Simulation summary

r2SCAN predicts that NiZrAs (P63/mmc, #194) has an energy above hull of 1 meV/atom, a cohesive energy of 5.37 eV/atom, a states at Fermi level of 0.68 per eV per atom, an unenhanced Sommerfeld coefficient of 4.80 mJ/(mol K²) and a density of 7.79 g/cm³.